Simulation summary

Within r2SCAN, Sr2CoAuN in P4/mmm is found to have a reflectivity for light of wavelength 450 nm of 38 %, a reflectivity for light of wavelength 550 nm of 38 %, a reflectivity for light of wavelength 633 nm of 33 % and a reflectivity for light of wavelength 650 nm of 33 %. tetragonal SrCu4Sb2 in P42/mnm, no. 136 was studied in r2SCAN, where its reflectivity for light of wavelength 450 nm equals 47 %, its reflectivity for light of wavelength 550 nm equals 50 %, its reflectivity for light of wavelength 633 nm equals 54 % and its reflectivity for light of wavelength 650 nm equals 54 %. monoclinic Mg2Zn3Ga2 in C2/m, no. 12 was studied in r2SCAN, where its reflectivity for light of wavelength 450 nm equals 78 %, its reflectivity for light of wavelength 550 nm equals 68 %, its reflectivity for light of wavelength 633 nm equals 67 % and its reflectivity for light of wavelength 650 nm equals 67 %. Within r2SCAN, tetragonal Ca2ZnAl in P4/mmm, no. 123 is found to have a reflectivity for light of wavelength 450 nm of 59 %, a reflectivity for light of wavelength 550 nm of 57 %, a reflectivity for light of wavelength 633 nm of 44 % and a reflectivity for light of wavelength 650 nm of 45 %. Within r2SCAN, monoclinic Y3NiRh in P21/m, no. 11 is found to have a reflectivity for light of wavelength 450 nm of 49 %, a reflectivity for light of wavelength 550 nm of 54 %, a reflectivity for light of wavelength 633 nm of 53 % and a reflectivity for light of wavelength 650 nm of 54 %. Within r2SCAN, tetragonal Ti2Ir2Cu2GaAl in P-4m2, no. 115 is found to have a reflectivity for light of wavelength 450 nm of 43 %, a reflectivity for light of wavelength 550 nm of 51 %, a reflectivity for light of wavelength 633 nm of 54 % and a reflectivity for light of wavelength 650 nm of 55 %. Within r2SCAN, Ba3Au4Zn7 in C2/m is found to have a reflectivity for light of wavelength 450 nm of 57 %, a reflectivity for light of wavelength 550 nm of 60 %, a reflectivity for light of wavelength 633 nm of 63 % and a reflectivity for light of wavelength 650 nm of 63 %. Within r2SCAN, orthorhombic HfPSe in Immm, no. 71 is found to have a reflectivity for light of wavelength 450 nm of 43 %, a reflectivity for light of wavelength 550 nm of 37 %, a reflectivity for light of wavelength 633 nm of 34 % and a reflectivity for light of wavelength 650 nm of 34 %. tetragonal Ag2CuSbTe4 in I-42m, no. 121 was studied in r2SCAN+rVV10, where its reflectivity for light of wavelength 450 nm equals 33 %, its reflectivity for light of wavelength 550 nm equals 34 %, its reflectivity for light of wavelength 633 nm equals 29 % and its reflectivity for light of wavelength 650 nm equals 29 %. Within r2SCAN, tetragonal Sr2Ir4Sn3Ge in P-4m2, no. 115 is found to have a reflectivity for light of wavelength 450 nm of 47 %, a reflectivity for light of wavelength 550 nm of 54 %, a reflectivity for light of wavelength 633 nm of 57 % and a reflectivity for light of wavelength 650 nm of 59 %. monoclinic Na8AuHg2 in C2/m, no. 12 was studied in r2SCAN, where its reflectivity for light of wavelength 450 nm equals 80 %, its reflectivity for light of wavelength 550 nm equals 79 %, its reflectivity for light of wavelength 633 nm equals 78 % and its reflectivity for light of wavelength 650 nm equals 77 %. Within r2SCAN+rVV10, Sr2TlN in Cmcm is found to have a reflectivity for light of wavelength 450 nm of 40 %, a reflectivity for light of wavelength 550 nm of 34 %, a reflectivity for light of wavelength 633 nm of 44 % and a reflectivity for light of wavelength 650 nm of 46 %. Within r2SCAN, monoclinic La4CoBi in C2/m, no. 12 is found to have a reflectivity for light of wavelength 450 nm of 49 %, a reflectivity for light of wavelength 550 nm of 50 %, a reflectivity for light of wavelength 633 nm of 52 % and a reflectivity for light of wavelength 650 nm of 53 %. hexagonal VMoS4 in P-6m2, no. 187 was studied in r2SCAN+rVV10, where its reflectivity for light of wavelength 450 nm equals 41 %, its reflectivity for light of wavelength 550 nm equals 40 %, its reflectivity for light of wavelength 633 nm equals 38 % and its reflectivity for light of wavelength 650 nm equals 38 %. Within r2SCAN+rVV10, monoclinic La6BiP2Se3 in C2/m, no. 12 is found to have a reflectivity for light of wavelength 450 nm of 28 %, a reflectivity for light of wavelength 550 nm of 27 %, a reflectivity for light of wavelength 633 nm of 21 % and a reflectivity for light of wavelength 650 nm of 20 %. Within r2SCAN, Sc6GaAs2 in P-62m is found to have a reflectivity for light of wavelength 450 nm of 36 %, a reflectivity for light of wavelength 550 nm of 48 %, a reflectivity for light of wavelength 633 nm of 50 % and a reflectivity for light of wavelength 650 nm of 48 %. Within r2SCAN, tetragonal Sc2MnAlC in P4/mmm, no. 123 is found to have a reflectivity for light of wavelength 450 nm of 47 %, a reflectivity for light of wavelength 550 nm of 46 %, a reflectivity for light of wavelength 633 nm of 49 % and a reflectivity for light of wavelength 650 nm of 49 %. Within r2SCAN, Y2Rh2Ir3B4 in Fmmm is found to have a reflectivity for light of wavelength 450 nm of 47 %, a reflectivity for light of wavelength 550 nm of 50 %, a reflectivity for light of wavelength 633 nm of 52 % and a reflectivity for light of wavelength 650 nm of 51 %. orthorhombic MgPtZn2 in Pnma, no. 62 was studied in r2SCAN, where its reflectivity for light of wavelength 450 nm equals 58 %, its reflectivity for light of wavelength 550 nm equals 62 %, its reflectivity for light of wavelength 633 nm equals 67 % and its reflectivity for light of wavelength 650 nm equals 67 %. Within r2SCAN, monoclinic CaAgIn3 in P21/m, no. 11 is found to have a reflectivity for light of wavelength 450 nm of 68 %, a reflectivity for light of wavelength 550 nm of 69 %, a reflectivity for light of wavelength 633 nm of 68 % and a reflectivity for light of wavelength 650 nm of 68 %. Within r2SCAN, triclinic Zn7Ga3 in P-1, no. 2 is found to have a reflectivity for light of wavelength 450 nm of 80 %, a reflectivity for light of wavelength 550 nm of 77 %, a reflectivity for light of wavelength 633 nm of 75 % and a reflectivity for light of wavelength 650 nm of 75 %. cubic Ni2CuSn in Fm-3m, no. 225 was studied in r2SCAN, where its reflectivity for light of wavelength 450 nm equals 33 %, its reflectivity for light of wavelength 550 nm equals 44 %, its reflectivity for light of wavelength 633 nm equals 48 % and its reflectivity for light of wavelength 650 nm equals 49 %. Within r2SCAN, orthorhombic WPt3 in Pmmn, no. 59 is found to have a reflectivity for light of wavelength 450 nm of 62 %, a reflectivity for light of wavelength 550 nm of 62 %, a reflectivity for light of wavelength 633 nm of 60 % and a reflectivity for light of wavelength 650 nm of 60 %. Within r2SCAN, tetragonal V4W4Cr in I4/mmm, no. 139 is found to have a reflectivity for light of wavelength 450 nm of 57 %, a reflectivity for light of wavelength 550 nm of 57 %, a reflectivity for light of wavelength 633 nm of 58 % and a reflectivity for light of wavelength 650 nm of 59 %. Within r2SCAN, hexagonal Pr2Ni12P7 in P-6, no. 174 is found to have a reflectivity for light of wavelength 450 nm of 41 %, a reflectivity for light of wavelength 550 nm of 46 %, a reflectivity for light of wavelength 633 nm of 50 % and a reflectivity for light of wavelength 650 nm of 50 %. Y2AuAl in P4/mmm was studied in r2SCAN, where its reflectivity for light of wavelength 450 nm equals 47 %, its reflectivity for light of wavelength 550 nm equals 52 %, its reflectivity for light of wavelength 633 nm equals 52 % and its reflectivity for light of wavelength 650 nm equals 52 %. Within r2SCAN, tetragonal SrPd4Sn6 in I-42m, no. 121 is found to have a reflectivity for light of wavelength 450 nm of 60 %, a reflectivity for light of wavelength 550 nm of 61 %, a reflectivity for light of wavelength 633 nm of 62 % and a reflectivity for light of wavelength 650 nm of 63 %. orthorhombic ScCuAl2 in Cmcm, no. 63 was studied in r2SCAN, where its reflectivity for light of wavelength 450 nm equals 53 %, its reflectivity for light of wavelength 550 nm equals 56 %, its reflectivity for light of wavelength 633 nm equals 58 % and its reflectivity for light of wavelength 650 nm equals 58 %. MgZn7Ga12 in R-3 was studied in r2SCAN, where its reflectivity for light of wavelength 450 nm equals 85 %, its reflectivity for light of wavelength 550 nm equals 84 %, its reflectivity for light of wavelength 633 nm equals 85 % and its reflectivity for light of wavelength 650 nm equals 85 %. Within r2SCAN, V2PdPt in Cmmm is found to have a reflectivity for light of wavelength 450 nm of 61 %, a reflectivity for light of wavelength 550 nm of 59 %, a reflectivity for light of wavelength 633 nm of 59 % and a reflectivity for light of wavelength 650 nm of 57 %. Within r2SCAN, orthorhombic Sr5Ca2Sn3N2 in Cmmm, no. 65 is found to have a reflectivity for light of wavelength 450 nm of 39 %, a reflectivity for light of wavelength 550 nm of 39 %, a reflectivity for light of wavelength 633 nm of 37 % and a reflectivity for light of wavelength 650 nm of 37 %. CaMgGa4 in P-6m2 was studied in r2SCAN, where its reflectivity for light of wavelength 450 nm equals 69 %, its reflectivity for light of wavelength 550 nm equals 70 %, its reflectivity for light of wavelength 633 nm equals 63 % and its reflectivity for light of wavelength 650 nm equals 63 %.